Simulation summary

Formula	Space group	System	Functional	Result
ZnV1.25Al0.75O4	I41/a	random alloy	r2SCAN+U	mean V–O NN distance 2.02 Å; mean Al–O NN distance 1.92 Å
Ni1.5Fe0.5GeO4	Fd-3m	substitutionally disordered alloy	r2SCAN+U	mean Ni–O NN distance 2.07 Å; mean Fe–O NN distance 2.11 Å
W0.25Ta0.75S2	R3m	substitutionally disordered alloy	r2SCAN+rVV10	mean W–S NN distance 2.43 Å; mean Ta–S NN distance 2.46 Å